DFT-r2SCAN gives a dilute Cu impurity in orthorhombic MoW2ZrScC5 (Pmn2_1, orthorhombic) a solution energy of Cu of 3.00 eV, a ΔH_sol(Cu) at saturation of 3.00 eV and a volume change per Cu solute atom of 8.4 Å^3.